First-principles data

Task: estimate the MACE-MPA-0 (machine-learned potential) result for KBeAs in P-6m2.
Answer: bulk modulus B$_{0}$ 42 GPa

Task: estimate the r2SCAN result for TbCu2In in Fm-3m.
Answer: unscreened free-electron (Drude) plasma energy 4.94 eV, lowest plasmon excitation energy 13.34 eV, solar-weighted absorptance of an optically thick sample 45 %, luminous transmittance of a 10 nm thick film 26 % and average interband ε₂ between 800 and 2500 nm 22

Task: estimate the HSE06 result for Ca$_{2}$TaWN$_{5}$ in Cmc2$_{1}$.
Answer: theoretical E$_{g}$ (direct) 2.73 eV, theoretical electronic band gap E$_{g}$ with SOC included 2.57 eV and theoretical lowest direct bandgap including spin-orbit interaction 2.71 eV

Q: What does r2SCAN give for HfNbCu$_{2}$ in P3m1?
A: The net magnetic moment μ is 0.00 μB/atom.

Task: estimate the PBEsol result for TiNbZn$_{2}$ in P4/mmm.
Answer: lowest zone-center optical phonon frequency (negative if imaginary) 151.8 1/cm, phonon resistivity ρ$_{ph}$ perpendicular to c at T = 300 K 15.63 μΩ-cm, c-axis resistivity due to electron-phonon scattering at 300 K 28.28 μΩ-cm, electron-phonon interaction constant lambda 0.379 and electronic mean free path at T = 300 K 6.565 nm

Task: estimate the r2SCAN with HSE06 band edges result for Rh$_{\mathrm{i}}$ in O3-NaRhO$_{2}$.
Answer: photoluminescence linewidth at 300 K for recombination of a valence-band hole with the defect in charge state 0 0.28 eV

Q: What does PET-OMAD-S (machine-learned potential) give for rock-salt LaAs in Fm-3m?
A: The G$_{VRH}$ is 17.24 GPa, the Young's modulus (Voigt–Reuss–Hill average) is 48.19 GPa, the C$_{11}$ is 160.6 GPa, the C$_{12}$ is 37.47 GPa, the C$_{44}$ is 4.50 GPa and the highest zone-center phonon frequency of the computed cell is 122.5 1/cm.

Task: estimate the r2SCAN result for MgRuRhSi in F-43m.
Answer: average net Bader charge per Mg atom 1.61 e, average net Bader charge per Ru atom -0.97 e, average net Bader charge per Rh atom -1.08 e and average net Bader charge per Si atom 0.44 e